Calculated properties

Task: estimate the DFT (r2SCAN) result for TiRhSn (P-62m).
Answer: mean atomic volume 17.0 Å^3/atom

Task: estimate the DFT (r2SCAN) result for La$_2$PdZn$_2$ (C2/m).
Answer: bare conduction-electron plasma energy E$_p$ 2.64 eV, minimum unscreened ħω_p over polarizations 2.47 eV, lowest plasmon energy 11.79 eV, plasmonic FOM (−Re ε/Im ε) at 633 nm 0.51, absorptance averaged over the solar spectrum in the opaque limit 37 % and daylight transmission at 10 nm thickness 30 %

Q: What does hybrid DFT (HSE06) give for a complex of C at the N position and Ge at the Ga position (C$_{\mathrm{N}}$–Ge$_{\mathrm{Ga}}$) in GaN (remark: the host may rearrange around C_N(+3))?
A: The binding energy E$_b$ (positive = bound) for Fermi energy at the valence band edge is 0.03 eV.

Task: estimate the r2SCAN+rVV10 result for MnIn$_2$Se$_2$S$_2$ (C2).
Answer: electron DOS mass m$_{de}$ 0.25 m0, N$_C$ (300 K) 3.2e+18 cm^-3, energy separation to the next conduction band of the same spin 0.78 eV, effective hole mass 1.7 m0, effective hole mass for density of states calculations 2.6 m0 and VB effective density of states at room temperature 1e+20 cm^-3

Q: What does r2SCAN+rVV10 give for Al (100)/TiTc (110), coincidence cell 4?
A: The work of separation per unit area is 4.03 J m-2, the smallest cross-interface atomic separation is 2.49 Å and the work function of the film minus that of the substrate is -0.235 eV.

Q: What does DFT (r2SCAN) give for ZrVO$_4$ (P2/c)?
A: The max. atomic moment is 0.75 Bohr magnetons, the saturation magnetisation μ_0M_s is 0.00 T and the energy advantage of parallel spin alignment over the best alternative arrangement is -1 meV per magnetic atom.

Task: estimate the r2SCAN+rVV10 result for ZnGa$_2$SiAs$_4$ (I-42m).
Answer: bulk elastic modulus 77 GPa

Q: What does a dielectric-dependent hybrid with spin–orbit coupling give for the interface of K₀.₅Na₀.₅NbO₃ with BiAl₀.₅Ga₀.₅O₃, coherently strained to (001)-oriented BiAl₀.₅Ga₀.₅O₃?
A: The valence band offset (first layer relative to the second layer) is -0.756 eV, the calculated energy gap of the first layer is 3.260 eV and the calculated energy gap of the second layer is 3.164 eV.

Task: estimate the r2SCAN+rVV10 result for the (101) face of In$_2$SiPo (I-42d) (remark: may be polar).
Answer: surface energy σ 0.68 J m-2

Q: What does r2SCAN+rVV10 give for Ag (100)/LaVO$_4$ (011)?
A: The smallest cross-interface atomic separation is 2.35 Å and the interfacial dipole is 0.418 eV.

Task: estimate the r2SCAN+U+rVV10 result for CrF$_3$·9H$_2$O (R3).
Answer: C15 3.3 GPa

Q: What does r2SCAN+rVV10 give for ordered BaMg$_{0.5}$Zn$_{0.5}$Sb$_2$ (I-4m2)?
A: The 400–700 nm absorption cross section per volume of a sphere in water in the small-particle limit is 8.7 μm²/μm³ and the 700–1350 nm absorption cross section per volume of a sphere in water in the small-particle limit is 13 μm²/μm³.